Calculated properties

orthorhombic Sr2Si (100) on top of cubic CdTe (110); r²SCAN+rVV10 with HSE06 band edges; valence offset (film less substrate): 0.978 eV; conduction offset (film less substrate): 0.479 eV
C12H12CuN2O6S in C2/c; r²SCAN+rVV10; mean Bader charge (N): -1.32 e; mean Bader charge (H): 0.29 e; mean Bader charge (Cu): 1.24 e; mean Bader charge (C): 0.17 e; mean Bader charge (O): -1.36 e; mean Bader charge (S): 4.04 e
GaGe2Sb in I-42d, under an applied pressure of 1.5 GPa; GGA-PBEsol; lowest optical phonon at the zone centre (negative if imaginary): 51.49 cm⁻¹
rhombohedral BiI3 in R-3, Ni replacing Bi (NiBi); r²SCAN+rVV10 with HSE06 band edges; zero phonon line (electron capture at charge 0): 2.43 eV; relaxation energy (electron capture at charge 0): 0.53 eV; mean phonon energy (electron capture at charge 0): 14 meV; lower bound on the Huang Rhys factor (electron capture at charge 0): 38.3; classical barrier to nonradiative capture (electron capture at charge 0): 1.72 eV; emission peak if radiative (electron capture at charge 0): 1.90 eV
Sr3PtAg in Cmmm; r²SCAN; mean Bader basin volume (Sr): 25.1 Å³; mean Bader basin volume (Pt): 48.0 Å³; mean Bader basin volume (Ag): 54.6 Å³
MgTaIr2 in Pmmm; GGA-PBEsol; density of states within about 0.2 eV of the Fermi level: 0.446 states/eV per atom; mean Fermi velocity: 5.695 10⁵ m/s; shear modulus (Hill average): 98.84 GPa; Young's modulus (Hill average): 255.7 GPa; Drude plasma energy (mean over directions): 5.748 eV; resistivity times mean free path, ρλ (mean over directions): 10.52 10⁻¹⁶ Ω m²
V2P4S13 in P-1, temp. 300 K; r²SCAN+rVV10; cubic forces at classical thermal displacements percent of harmonic: 16; four phonon percent of heat carrying phonons scattering: 16; tunnelling percent of conductivity: 12
ScMo5(100) slab in C2/m, film thickness 4.8 Å; r²SCAN; mean distance to the nearest neighbour: 2.582 Å; distance between the film's outermost nuclei: 3.117 Å; shortest distance between two atoms: 2.496 Å